Computed values

| compound | symmetry | theory | result |
|---|---|---|---|
| cubic UNi4Al | No. 216 | r2SCAN meta-GGA | number of 6d electrons per uranium atom in filled states 3.6; occupied U 6d band centre relative to EF -3.59 eV; number of 5f electrons per uranium atom in filled states 2.9; occupied U 5f band centre relative to EF -1.20 eV; number of 3d electrons per nickel atom in filled states 8.8; occupied Ni 3d band centre relative to EF -2.31 eV |
| triclinic C16H28N2O4 | No. 2 | r2SCAN+rVV10 | number of 2p electrons per carbon atom in filled states 2.8; carbon 2p band centre (filled states only, valence band top at zero) -5.74 eV; number of 1s electrons per hydrogen atom in filled states 0.7; hydrogen 1s band centre (filled states only, valence band top at zero) -5.99 eV; number of 2p electrons per oxygen atom in filled states 4.5; oxygen 2p band centre (filled states only, valence band top at zero) -4.52 eV |
| triclinic lutetium pyrogermanate (Lu2Ge2O7) | No. 2 | r2SCAN meta-GGA | number of 5d electrons per lutetium atom in filled states 1.1; lutetium 5d band centre (filled states only, valence band top at zero) -2.80 eV; number of 4f electrons per lutetium atom in filled states 14; lutetium 4f band centre (filled states only, valence band top at zero) -1.73 eV; number of 4s electrons per germanium atom in filled states 0.5; germanium 4s band centre (filled states only, valence band top at zero) -6.82 eV |
| triclinic Rb2HgIn2I6 | No. 2 | r2SCAN+rVV10 | number of 5p electrons per indium atom in filled states 1.7; number of 5p electrons per iodine atom in filled states 5.4; iodine 5p band centre (filled states only, valence band top at zero) -1.62 eV |
| monoclinic Ba2AgBi2 | No. 12 | r2SCAN+rVV10 | number of 6p electrons per bismuth atom in filled states 4.5; occupied Bi 6p band centre relative to EF -2.04 eV |
| vacancy-ordered double perovskite potassium hexachlorotitanate | No. 225 | r2SCAN+rVV10 | number of 3p electrons per potassium atom in filled states 6.0; potassium 3p band centre (filled states only, valence band top at zero) -11.61 eV; number of 3d electrons per titanium atom in filled states 2.4; number of 3p electrons per chlorine atom in filled states 5.5; chlorine 3p band centre (filled states only, valence band top at zero) -1.61 eV |
| orthorhombic iron oxyfluoride (FeOF) | No. 31 | r2SCAN+U | number of 3d electrons per iron atom in filled states 5.6; iron 3d band centre (filled states only, valence band top at zero) -5.35 eV; number of 2p electrons per oxygen atom in filled states 5.1; oxygen 2p band centre (filled states only, valence band top at zero) -2.28 eV; number of 2p electrons per fluorine atom in filled states 5.7; fluorine 2p band centre (filled states only, valence band top at zero) -4.03 eV |
| monoclinic Ba2Pd2Ga3 | No. 12 | r2SCAN meta-GGA | number of 5p electrons per barium atom in filled states 5.9; occupied Ba 5p band centre relative to EF -14.06 eV; number of 4d electrons per palladium atom in filled states 9.4; occupied Pd 4d band centre relative to EF -3.29 eV; number of 4s electrons per gallium atom in filled states 1.3; occupied Ga 4s band centre relative to EF -6.18 eV |
| K3Na3VCl8 | R-3m | r2SCAN+U+rVV10 | number of 3p electrons per potassium atom in filled states 6.0; potassium 3p band centre (filled states only, valence band top at zero) -13.36 eV; number of 3d electrons per vanadium atom in filled states 3.6; vanadium 3d band centre (filled states only, valence band top at zero) -0.73 eV; number of 3p electrons per chlorine atom in filled states 5.7; chlorine 3p band centre (filled states only, valence band top at zero) -3.22 eV |
| La3O4Te | P4/mmm | r2SCAN meta-GGA | number of 5d electrons per lanthanum atom in filled states 1.3; occupied La 5d band centre relative to EF -1.76 eV; number of 4f electrons per lanthanum atom in filled states 0.2; occupied La 4f band centre relative to EF -0.88 eV; number of 2p electrons per oxygen atom in filled states 4.7; occupied O 2p band centre relative to EF -1.23 eV |
| triclinic C16H15CdClN2O2S | No. 2 | r2SCAN+rVV10 | number of 2p electrons per carbon atom in filled states 2.7; carbon 2p band centre (filled states only, valence band top at zero) -5.27 eV; number of 2p electrons per oxygen atom in filled states 4.5; oxygen 2p band centre (filled states only, valence band top at zero) -4.71 eV; number of 3p electrons per sulfur atom in filled states 4.4; sulfur 3p band centre (filled states only, valence band top at zero) -2.57 eV |
| cubic WFe4Ir | No. 216 | r2SCAN meta-GGA | number of 5d electrons per tungsten atom in filled states 5.0; occupied W 5d band centre relative to EF -3.08 eV; number of 3d electrons per iron atom in filled states 6.8; occupied Fe 3d band centre relative to EF -2.70 eV; number of 5d electrons per iridium atom in filled states 8.0; occupied Ir 5d band centre relative to EF -3.30 eV |